DFT-LDA gives InGa2AlSb4 (space group Cm) a unit cell volume of 469.4 Å³, a number of formula units Z of 2 and a volume per atom of 29.34 Å³.
r²SCAN+U+rVV10 predicts that Cs3NiCl7 (space group P4/mbm) has a unit-cell volume (22 atoms) of 658.7 Å³.
r²SCAN+D3(BJ) gives trigonal tellurium a unit-cell volume of 102.7 Å³, a number of atoms in the cell of 3 and a volume per atom of 34.23 Å³.
WC gives FePt2Ga (space group I4/mmm) a cell volume (Z = 2) of 112.8 Å³.
vdW-DF3-opt2 gives iridium disulphide (space group Pnma) a cell volume (24 atoms) of 403.7 Å³.
DFT (PBEsol) gives antifluorite dimagnesium silicide a unit-cell volume of 254.2 Å³ and a number of atoms in the cell of 12.
PET-OMat-S (machine-learned potential) gives TaCo (space group P4/mmm) (remark: not the ground state) a volume of the conventional unit cell of 29.11 Å³ and a number of atoms in the cell of 2.
r2SCAN meta-GGA gives Cr3GaCN (space group P-3m1) a cell volume V of 129.1 Å³ and a number of atoms in the cell of 12.